Calculated properties

Q: What does r2SCAN+rVV10 give for La3NiPd (C2/m) (remark: the magnetic order is undecided)?
A: The largest atomic moment is 0.10 μB, the magnetisation is 0.06 T and the size of the spin polarisation at Fermi level is 0.00 %.

Q: What does r²SCAN give for CoZnB (P-1)?
A: The largest atomic moment is 0.92 μB, the magnetisation is 0.00 T, the size of the spin polarisation at Fermi level is 0.00 % and the lead of parallel spins over the best other order is -6 meV per magnetic atom.